{"formula": "TiW3N4", "sg": "Pm-3m, cubic", "xc": "DFT (r2SCAN)", "remark": "has imaginary modes; without LO-TO splitting", "highest optical phonon frequency at Γ [cm^-1]": 425}
{"formula": "ZrTi3Sb2", "sg": "Pmc21", "xc": "DFT (r2SCAN)", "principal EFG component Vzz at the Zr site [×10²¹ V/m²]": -6.06, "EFG asymmetry parameter η at the Zr site": 0.01, "abs(CQ) for Zr [MHz]": 25.8, "maximum zirconium nuclear quadrupole resonance (NQR) frequency [MHz]": 7.74}
{"formula": "Mg2TaN3", "sg": "C2/c, monoclinic", "xc": "DFT (r2SCAN)", "Ta–N nearest-neighbor distance [Å]": 1.92, "Mg–N nearest-neighbor distance [Å]": 2.10}
{"formula": "SrPdCuSn2", "sg": "I-4m2, tetragonal", "xc": "DFT (r2SCAN)", "density ρ [g/cm^3]": 7.07}
{"formula": "Sr2FeO3", "sg": "Immm, orthorhombic", "case": "(010)-oriented surface, slab thickness = 7.6 Å", "xc": "DFT (r2SCAN)", "surface ionisation energy [eV]": 2.18}
{"formula": "C2H6Ag2N12", "sg": "C2/c, monoclinic", "case": "electrons in the conduction band", "xc": "HSE06 + spin-orbit coupling", "remark": "The electrons are so heavy that they may hop rather than move in bands, which the calculation assumes", "Seebeck coefficient (1e+18 cm⁻³ doping, 600 K) [μV/K]": -770, "Seebeck coefficient (1e+19 cm⁻³ doping, 600 K) [μV/K]": -572, "Seebeck coefficient (1e+20 cm⁻³ doping, 600 K) [μV/K]": -372, "Seebeck coefficient (1e+21 cm⁻³ doping, 600 K) [μV/K]": -165}
{"formula": "Zr6Co2Ga", "sg": "Immm, orthorhombic", "xc": "DFT (r2SCAN)", "cell volume per atom [Å³ per atom]": 19.6}
{"formula": "CS2", "sg": "Pa-3", "case": "at 2 GPa", "xc": "DFT-LDA", "calculated VBM–CBM gap [eV]": 2.36}